First-principles data

We ran DFT-r2SCAN on AlZr3N (space group Cmcm) (uniaxial [001] strain of +1.5%) and found that its distance from zirconium to the furthest atom in its first coordination sphere is 2.335 Å and its mean transverse strain ε_trans is -0.392 %.